Computed values

compound & symmetry & method & result & experimental value \\
\hline
Bi2 Ca1 O9 Ta2 & C2/m, #12 & HSE06 & theoretical minimum direct band gap 4.13 eV & - \\
Co4 Mg3 Si4 & I-43m, #217 & PBEsol & E$_f$ -0.43 eV/atom & - \\
C$_{19}$H$_{14}$N$_4$OS & P-1, #2 & r2SCAN+rVV10 & electron DOS effective mass 7.4 mₑ; effective DOS N$_c$ (T = 300 K) 5.1e+20 cm^-3; energy of the next conduction band above the lowest one 0.07 eV; hole mass 12 mₑ; effective hole mass for density of states calculations 8.1 mₑ; effective density of states for holes at T = 300 K 5.8e+20 cm^-3 & - \\
Ba7 Gd1 K1 O32 Sr7 & P1, #1 & HSE06 & theoretical minimum direct band gap 4.74 eV & - \\
C2 Co3 O10 Se2 & C2/m, #12 & r2SCAN+U & Co phonon band center 200 cm-1; C phonon band center 957 cm-1; Se phonon band center 257 cm-1; O phonon band center 474 cm-1 & - \\
S3 Tl2 & Cmc2$_1$, #36 & r2SCAN+rVV10 & E$_{hull}$ 14 meV/atom; atomisation energy per atom 3.04 eV/atom; calculated density 6.44 g cm⁻³; formation energy per atom including spin-orbit coupling -0.196 eV/atom & - \\
Ti3 Zn1 & Pmmn, #59 & r²SCAN & imaginary dielectric function ε$_2$ (interband only) at 0.5 eV 70; imaginary dielectric function ε$_2$ (interband only) at 0.75 eV 48; imaginary dielectric function ε$_2$ (interband only) at 1 eV 44; imaginary dielectric function ε$_2$ (interband only) at 1.25 eV 39; imaginary dielectric function ε$_2$ (interband only) at 1.5 eV 30; imaginary dielectric function ε$_2$ (interband only) at 2 eV 25 & - \\
Fr3UF7 & Cm & r2SCAN+U & U–F nearest-neighbor distance 2.20 Å; Fr–F nearest-neighbor distance 2.95 Å & - \\
C1 N2 O2 V2 & P-3m1, #164 & r²SCAN & T$_C$ 161 K; T$_{MFA}$ 219 K; asymptotic Curie temperature 219 K; energy span of the magnon dispersion 77 meV; spin wave stiffness parameter D$_{sw}$ 102 meV Å²; A$_{ex}$ 2.3 pJ/m & - \\
Ca1 O3 Po1 & R3c, #161 & r²SCAN & E$_f$ -1.98 eV/atom & - \\
Fe1 Ni3 & I4/mmm, #139 & mBEEF & magnetization M 1.27 Bohr magnetons per atom & Fe0.25Ni0.75 (Pm-3m): saturation moment per atom = 1.22 μB (single crystal, 300 K, atomically ordered, volume magnetization) \\
Ge1 Mn1 S4 & C2/m, #12 & r2SCAN+rVV10 & elastic stiffness constant C$_{46}$ -21.6 GPa & - \\
Cr3 Na4 O14 U1 & P-1, #2 & r2SCAN+rVV10 & magnetization M 0.00 Bohr magnetons per atom & - \\
Hf1 O8 Pb4 Ti1 & P-4b2, #117 & r2SCAN with independent particles and HSE06's gap & Abbe coefficient 14.4; polarization anisotropy of the absorption onset 0.12 eV; IPA optical dielectric constant 5.10; theoretical maximum solar cell efficiency for a film 500 nm thick 2.1 %; linear absorption coefficient at a wavelength of 589 nm 0.00 per μm & - \\
Pt4Ag4Ga & R-3m & revTPSS & E$_f$ -0.14 eV/atom & - \\
Pd1 Pt4 Ta1 & C2/m, #12 & r²SCAN & real dielectric function ε$_1$(633 nm) 6.0; absorptive part ε$_2$ of the complex permittivity for 633 nm light 32 & - \\